Simulation summary

Task: estimate the r2SCAN result for hexagonal lanthanum oxysulfide (+4.5% biaxial strain in the (0001) plane, other dimensions held).
Answer: orientationally averaged effective hole mass (harmonic average) 1.906 m₀, energy difference ΔE with respect to the unstrained lattice 51.78 meV atom⁻¹ and average in-plane stress (tensile positive) 8.393 GPa

Q: What does PBE+D3(BJ) give for hexagonal HgZn2Te3 (P63mc)?
A: The orientationally averaged effective hole mass (harmonic average) is 0.117 m₀.

Task: estimate the MS2 result for Al4PAsSb2 (I-42m).
Answer: CBM effective mass 0.24 m₀

Task: estimate the HSE06 result for monoclinic Li2AgYBr6 (C2).
Answer: theoretical smallest direct band-gap energy E_g,dir 4.89 eV